Calculated properties

Compound & Space group & Method & Result \\
\hline
LiBaNpN₃ & Cmcm & DFT (r2SCAN) & mh* (∥ c) 1.8 mₑ; a-axis hole mass mh,a 3.0 mₑ; b-axis hole effective mass 4.9 mₑ \\
CmAsO3 & P21/m & DFT (r2SCAN) & hole eff. mass (2° from a) 0.85 mₑ; effective mass of holes at 2° to the ab-plane normal 2.4 mₑ; b-axis hole effective mass 16 mₑ \\
RbSnIO₆ & P6₃22 & DFT (r2SCAN) & in-plane (ab) hole effective mass 7.6 mₑ; mh* (∥ c) 7.8 mₑ \\
RaYAgS₃ & C2/m & r²SCAN+rVV10 & b-axis hole effective mass 0.41 mₑ; mh* (∥ c) 0.77 mₑ; hole effective mass perpendicular to the bc plane 18 mₑ \\
C₇H₇NS₄W & P-1 & r²SCAN+rVV10 & m*h (16° off [10−1]) 3.9 mₑ; hole eff. mass (21° from a) 11 mₑ; hole effective mass at 16° from the normal to the ac plane 22 mₑ \\
Cu2NpBr6 & P21/c & r²SCAN+rVV10 & b-axis hole effective mass 6.7 mₑ; hole eff. mass (6° from bc-plane normal) 17 mₑ; hole effective mass at 6° from the c axis 21 mₑ \\
HgV4Cl8 & C2/m & r²SCAN+U & b-axis hole effective mass 0.43 mₑ \\
Cs5TlF6 & C2/m & DFT (r2SCAN) & m*h (4° off [10−1]) 3.7 mₑ; b-axis hole effective mass 27 mₑ; m*h (4° off [101]) 27 mₑ \\
hedenbergite (CaFeSi₂O₆) & - & r²SCAN+U & mh* (∥ c) 5.4 mₑ \\
NdEr₃S₆ & P2₁/m & DFT (r2SCAN) & m*h (3° off [10−1]) 0.34 mₑ; b-axis hole effective mass 1.4 mₑ; m*h (4° off [101]) 2.0 mₑ \\
Na₃TlO₂ & Pnma & DFT (r2SCAN) & mh* (∥ c) 1.4 mₑ; b-axis hole effective mass 3.3 mₑ; a-axis hole mass mh,a 36 mₑ \\
Sr₂SiTe₂S₂ & P2₁/m & r²SCAN+rVV10 & b-axis hole effective mass 0.31 mₑ; mh* (∥ c) 0.85 mₑ; hole effective mass perpendicular to the bc plane 1.0 mₑ \\
C₁₄H₁₄O₃ & P-1 & r²SCAN+rVV10 & m*h (10° off [10−1]) 15 mₑ; hole effective mass mh* at 20° from [010] 28 mₑ \\
Ba₂BiCl & R-3m & r²SCAN+rVV10 & in-plane (ab) hole effective mass 1.4 mₑ; mh* (∥ c) 2.7 mₑ \\
C13H5F5O2 & P21 & r²SCAN+rVV10 & b-axis hole effective mass 3.4 mₑ \\
RaGdAgS3 & C2/m & r²SCAN+rVV10 & b-axis hole effective mass 0.43 mₑ; mh* (∥ c) 0.77 mₑ; hole effective mass perpendicular to the bc plane 24 mₑ \\
C5H5NOS & Pna21 & r²SCAN+rVV10 & mh* (∥ c) 4.8 mₑ; a-axis hole mass mh,a 8.5 mₑ; b-axis hole effective mass 12 mₑ \\
Ba2ScCl7 & P21/c & r²SCAN+rVV10 & hole eff. mass (14° from a) 3.0 mₑ; effective mass of holes at 14° to the ab-plane normal 8.0 mₑ; b-axis hole effective mass 11 mₑ \\
LaSbS₂Br₂ & P2₁/c & r²SCAN+rVV10 & hole eff. mass (3° from bc-plane normal) 1.2 mₑ; b-axis hole effective mass 4.2 mₑ; hole effective mass at 3° from the c axis 5.4 mₑ \\
K₄RuH₆ & R-3c & DFT (r2SCAN) & in-plane (ab) hole effective mass 40 mₑ; mh* (∥ c) 2.1 mₑ \\
Cd₂ScPaO₆ & R3 & DFT (r2SCAN) & in-plane (ab) hole effective mass 5.1 mₑ; mh* (∥ c) 3.3 mₑ \\
NiMo₂Re₂S₈ & Imm2 & DFT (r2SCAN) & b-axis hole effective mass 2.9 mₑ; a-axis hole mass mh,a 3.0 mₑ; mh* (∥ c) 5.7 mₑ \\
Ba3MnNb2O9 & P-3m1 & r²SCAN+U & in-plane (ab) hole effective mass 1.4 mₑ; mh* (∥ c) 1.9 mₑ \\
GeP2 & Pbam & r²SCAN+rVV10 & a-axis hole mass mh,a 0.45 mₑ; b-axis hole effective mass 0.75 mₑ; mh* (∥ c) 0.80 mₑ \\